{"compound": "ZrSnO4", "space_group": "Pnc2", "method": "r2SCAN, for one domain at 0 K", "size of the longitudinal piezoelectric coefficient d along c [pC/N]": 3.7}
{"compound": "InPS4", "space_group": "I-4", "method": "r2SCAN+rVV10, for one domain at 0 K", "size of the longitudinal piezoelectric coefficient d along c [pC/N]": 0.0}
{"compound": "AlO(OH)", "space_group": "Pmn21", "method": "r2SCAN, for one domain at 0 K", "size of the longitudinal piezoelectric coefficient d along c [pC/N]": 5.3}
{"compound": "Ba2Ta2O7", "space_group": "Cmcm, No. 63", "method": "a symmetry test for piezoelectricity", "size of the longitudinal piezoelectric coefficient d along c [pC/N]": 0.0, "largest coupling of a longitudinal thickness vibration [%]": 0.0, "largest longitudinal piezoelectric strain coefficient [pC/N]": 0.0, "largest longitudinal piezoelectric stress coefficient [C/m²]": 0.00, "largest transverse coefficient e31,f of a clamped film [C/m²]": 0.00, "largest longitudinal piezoelectric voltage coefficient [mV m/N]": 0}